Computed values

r2SCAN+rVV10, harmonic, at constant volume run on Nb₄P₃N in P6₃/mmc finished: r2SCAN harmonic phonon heat capacity at 298 K = 168.0 J/(mol K)
r2SCAN, harmonic, at constant volume run on BaTa₂O₆ in Pbam finished: r2SCAN harmonic phonon heat capacity at 298 K = 173.7 J/(mol K)
r2SCAN, harmonic, at constant volume run on TiNi₈Ga₃ in Immm finished: r2SCAN harmonic phonon heat capacity at 298 K = 277 J/(mol K)
r2SCAN+rVV10, harmonic, at constant volume run on La₃PtSn in Pnma finished: r2SCAN harmonic phonon heat capacity at 298 K = 122.5 J/(mol K)
r2SCAN, harmonic, at constant volume run on RbB6 in Pm-3m finished: r2SCAN harmonic phonon heat capacity at 298 K = 102.9 J/(mol K)
r2SCAN, harmonic, at constant volume run on Sr₂La₂O₅ in Cmce finished: r2SCAN harmonic phonon heat capacity at 298 K = 198.0 J/(mol K)
r2SCAN, harmonic, at constant volume run on Nb₁₅OsB₁₆ in Cmm2 finished: r2SCAN harmonic phonon heat capacity at 298 K = 586 J/(mol K)
r2SCAN, harmonic, at constant volume run on CuMg₃O₄ in I4/mcm finished: r2SCAN harmonic phonon heat capacity at 298 K = 152.8 J/(mol K)
r2SCAN, harmonic, at constant volume run on ScAlN₂ in Pna2₁ finished: r2SCAN harmonic phonon heat capacity at 298 K = 67.2 J/(mol K)
r2SCAN, harmonic, at constant volume run on CaZrV₂O₈ in I4̄m2 finished: r2SCAN harmonic phonon heat capacity at 298 K = 220 J/(mol K)
r2SCAN, harmonic, at constant volume run on Y₃AlN in Pm3̄m finished: r2SCAN harmonic phonon heat capacity at 298 K = 112.5 J/(mol K)
r2SCAN, harmonic, at constant volume run on Zr3Al in I4/mmm finished: r2SCAN harmonic phonon heat capacity at 298 K = 94.0 J/(mol K)
r2SCAN+rVV10, harmonic, at constant volume run on Hg₃BeS₄ in I4̄2m finished: r2SCAN harmonic phonon heat capacity at 298 K = 178.4 J/(mol K)
r2SCAN, harmonic, at constant volume run on Zn₄O₃S in Pmn2₁ finished: r2SCAN harmonic phonon heat capacity at 298 K = 165.6 J/(mol K)
r2SCAN, harmonic, at constant volume run on Sc₃HfH₈ in Pm3̄m finished: r2SCAN harmonic phonon heat capacity at 298 K = 116 J/(mol K)
r2SCAN, harmonic, at constant volume run on orthorhombic-I HfO2 in Pbca finished: r2SCAN harmonic phonon heat capacity at 298 K = 56.4 J/(mol K) [observed: HfO2 (phase not stated): heat capacity = 60.27 J/(mol K)]
r2SCAN, harmonic, at constant volume run on AgCd₅ in Cm finished: r2SCAN harmonic phonon heat capacity at 298 K = 147.6 J/(mol K)
r2SCAN, harmonic, at constant volume run on Ca2SiSe4 in Pnma finished: r2SCAN harmonic phonon heat capacity at 298 K = 161.7 J/(mol K)
r2SCAN+rVV10, harmonic, at constant volume run on B₅AsP₄ in I4̄ finished: r2SCAN harmonic phonon heat capacity at 298 K = 149 J/(mol K)
r2SCAN+rVV10, harmonic, at constant volume run on Ag₂ZnSiTe₄ in I4̄ finished: r2SCAN harmonic phonon heat capacity at 298 K = 190.4 J/(mol K)
r2SCAN, harmonic, at constant volume run on Ti₂MoTl in P4/mmm finished: r2SCAN harmonic phonon heat capacity at 298 K = 93.6 J/(mol K)
r2SCAN, harmonic, at constant volume run on Al₂TiO₅ in P1̄ finished: r2SCAN harmonic phonon heat capacity at 298 K = 132.8 J/(mol K) [observed: Al2TiO5 (Cmcm): heat capacity = 136.4 J/(mol K) (298 K)]
r2SCAN, harmonic, at constant volume run on ZrCoGa in P6̄2m finished: r2SCAN harmonic phonon heat capacity at 298 K = 70.2 J/(mol K)
r2SCAN, harmonic, at constant volume run on Ni₂N in P4/mmm finished: r2SCAN harmonic phonon heat capacity at 298 K = 61.2 J/(mol K)